Within PBEsol+D3, zinc-blende CdTe in F-43m (+0.8% uniaxial strain along [110]) is found to have a lowest optical phonon frequency at Γ (imaginary shown as negative) of 157.0 cm⁻¹.
Within PBEsol, CuLaCa in Cmcm is found to have a lowest optical phonon frequency at Γ (imaginary shown as negative) of 56.38 cm⁻¹.
Within HSE06, AlGa4CuTe8 in P-42m is found to have a lowest optical phonon frequency at Γ (imaginary shown as negative) of 44.83 cm⁻¹.
Ni3AgN in Pm-3m (-1.5% biaxial strain in the (001) plane) was studied in HSE06, where its lowest optical phonon frequency at Γ (imaginary shown as negative) equals 150.5 cm⁻¹.
Within r2SCAN, Pb2Cd2SeTe3 in R3m (on the lattice of Cd2Hg2SeTe3) is found to have a lowest optical phonon frequency at Γ (imaginary shown as negative) of -33.71 cm⁻¹.
Within rev-vdW-DF2, BiIn in P4/nmm (+2.4% biaxial strain in the (001) plane, other dimensions held) is found to have a lowest optical phonon frequency at Γ (imaginary shown as negative) of 36.75 cm⁻¹.
HgPb4S5 in R-3m was studied in r2SCAN, where its lowest optical phonon frequency at Γ (imaginary shown as negative) equals 26.11 cm⁻¹.
Within HSE06, Al3InSb2P2 in P3m1 (+1.5% uniaxial strain along [1-100], other dimensions held) is found to have a lowest optical phonon frequency at Γ (imaginary shown as negative) of 43.44 cm⁻¹.
Within HSE06, Co2Ca2BSi in Immm (-1% biaxial strain in the (100) plane) is found to have a lowest optical phonon frequency at Γ (imaginary shown as negative) of 99.72 cm⁻¹.
TiZrSnSe6 in R3 was studied in r2SCAN+rVV10, where its lowest optical phonon frequency at Γ (imaginary shown as negative) equals 43.46 cm⁻¹.
Zr3VN4 in Pmm2 was studied in SevenNet-0 (machine-learned potential), where its lowest optical phonon frequency at Γ (imaginary shown as negative) equals 111.1 cm⁻¹.
YAu2Al3 in P6/mmm was studied in PBEsol, where its lowest optical phonon frequency at Γ (imaginary shown as negative) equals 88.28 cm⁻¹, its phonon contribution to the basal-plane electrical resistivity at 300 K equals 17.61 micro-ohm cm, its phonon-limited electrical resistivity ρ_c at 300 K equals 14.69 micro-ohm cm, its electron-phonon interaction constant lambda equals 0.424 and its electron mean free path at 300 K equals 10.87 nm.
Within HSE06, In2Pt2Sr in I4/mmm is found to have a lowest optical phonon frequency at Γ (imaginary shown as negative) of 78.78 cm⁻¹.
YAsV2O8 in I-4m2 was studied in r2SCAN, where its lowest optical phonon frequency at Γ (imaginary shown as negative) equals -245.4 cm⁻¹, its average ε_∞ equals 5.494, its long-wavelength index of refraction (isotropic average) equals 2.344 and its refractive index difference n_e − n_o equals 0.302.
Ti3La6O2 in I4/mmm was studied in MACE-MPA-0 (machine-learned potential), where its lowest optical phonon frequency at Γ (imaginary shown as negative) equals 22.14 cm⁻¹.
Within HSE06, Mg2MnHgTe4 in P3m1 (remark: not the ground state) is found to have a lowest optical phonon frequency at Γ (imaginary shown as negative) of 23.57 cm⁻¹.
FeSi-type RuSi was studied in r2SCAN, where its lowest optical phonon frequency at Γ (imaginary shown as negative) equals 165.4 cm⁻¹.
Within HSE06+D3(BJ), C2F6O3 in P-1 (at 1.5 GPa) is found to have a lowest optical phonon frequency at Γ (imaginary shown as negative) of 40.32 cm⁻¹.
RuB in P-6m2 (-1% biaxial strain in the (10-10) plane) was studied in PBEsol, where its lowest optical phonon frequency at Γ (imaginary shown as negative) equals 568.9 cm⁻¹.
Within PBEsol, Al2Mg2CaSe6 in P1 is found to have a lowest optical phonon frequency at Γ (imaginary shown as negative) of 44.84 cm⁻¹, an average ε_∞ of 5.168 and a long-wavelength index of refraction (isotropic average) of 2.273.
Within PET-MAD-S 1.6 (machine-learned potential), Al3Ag4 in Immm (-2% biaxial strain in the (001) plane) is found to have a lowest optical phonon frequency at Γ (imaginary shown as negative) of 52.23 cm⁻¹.
Within PBEsol, Sr2AlNbO6 in Fm-3m (+0.8% uniaxial strain along [110]) is found to have a lowest optical phonon frequency at Γ (imaginary shown as negative) of -55.13 cm⁻¹, an average ε_∞ of 4.639 and a long-wavelength index of refraction (isotropic average) of 2.154.
CdZn2Te3 in P3m1 (at 1.5 GPa) was studied in Stillinger-Weber (force field), where its lowest optical phonon frequency at Γ (imaginary shown as negative) equals 46.35 cm⁻¹.
GaAsS4 in I-4 was studied in r2SCAN, where its lowest optical phonon frequency at Γ (imaginary shown as negative) equals 92.26 cm⁻¹, its average ε_∞ equals 5.397, its long-wavelength index of refraction (isotropic average) equals 2.323 and its refractive index difference n_e − n_o equals 0.061.